CuAl (space group Pm, #6) / r2SCAN / room-temperature resistivity: 9.0 micro-ohm cm [experiment: CuAl (C2/m): resistivity = 11.4 μΩ cm]